Calculated properties

rubidium tungsten chloride (RbWCl6) in C2/c, monoclinic was studied in r²SCAN+U+rVV10 shifted to the HSE06 gap, where its theoretical E_onset − Eg equals 0.18 eV, its optical absorption edge at 10 μm⁻¹ (direct transitions only) equals 2.51 eV, its direct contribution to the absorption coefficient at 589 nm equals 0.43 per μm and its ideal solar cell efficiency for a 0.5 μm thick absorber with direct absorption only equals 18.8 %. MnP2S6 in C2, monoclinic was studied in r²SCAN+rVV10 shifted to the HSE06 gap, where its theoretical E_onset − Eg equals 0.17 eV, its optical absorption edge at 10 μm⁻¹ (direct transitions only) equals 1.46 eV, its direct contribution to the absorption coefficient at 589 nm equals 25 per μm and its ideal solar cell efficiency for a 0.5 μm thick absorber with direct absorption only equals 27.7 %. strontium magnesium germanide (Sr3MgGe2) in Ibam, orthorhombic was studied in r²SCAN shifted to the HSE06 gap, where its theoretical E_onset − Eg equals 0.24 eV, its optical absorption edge at 10 μm⁻¹ (direct transitions only) equals 1.35 eV, its direct contribution to the absorption coefficient at 589 nm equals 56 per μm and its ideal solar cell efficiency for a 0.5 μm thick absorber with direct absorption only equals 23.5 %. Within r²SCAN+rVV10 shifted to the HSE06 gap, potassium tungsten selenide (K2WSe4) in Pnma, orthorhombic is found to have a theoretical E_onset − Eg of 0.22 eV, an optical absorption edge at 10 μm⁻¹ (direct transitions only) of 2.35 eV, a direct contribution to the absorption coefficient at 589 nm of 1.8 per μm and an ideal solar cell efficiency for a 0.5 μm thick absorber with direct absorption only of 19.7 %. C12H13BF2O4 in P-1, triclinic was studied in r²SCAN+rVV10 shifted to the HSE06 gap, where its theoretical E_onset − Eg equals 0.04 eV, its optical absorption edge at 10 μm⁻¹ (direct transitions only) equals 3.52 eV, its direct contribution to the absorption coefficient at 589 nm equals 0.00 per μm and its ideal solar cell efficiency for a 0.5 μm thick absorber with direct absorption only equals 1.2 %. copper indium gallium telluride (CuInGa4Te8) in P-42m, tetragonal was studied in r²SCAN+rVV10 shifted to the HSE06 gap, where its theoretical E_onset − Eg equals 0.19 eV, its optical absorption edge at 10 μm⁻¹ (direct transitions only) equals 2.00 eV, its direct contribution to the absorption coefficient at 589 nm equals 10 per μm and its ideal solar cell efficiency for a 0.5 μm thick absorber with direct absorption only equals 27.3 %. PSSe3Y in P-1, triclinic was studied in r²SCAN+rVV10 shifted to the HSE06 gap, where its theoretical E_onset − Eg equals 0.25 eV, its optical absorption edge at 10 μm⁻¹ (direct transitions only) equals 3.18 eV, its direct contribution to the absorption coefficient at 589 nm equals 0.00 per μm and its ideal solar cell efficiency for a 0.5 μm thick absorber with direct absorption only equals 10.1 %. Within r²SCAN+rVV10 shifted to the HSE06 gap, C6H8CaO7 in C2/m, monoclinic is found to have a theoretical E_onset − Eg of 0.87 eV, an optical absorption edge at 10 μm⁻¹ (direct transitions only) of 3.24 eV, a direct contribution to the absorption coefficient at 589 nm of 0.00 per μm and an ideal solar cell efficiency for a 0.5 μm thick absorber with direct absorption only of 4.0 %.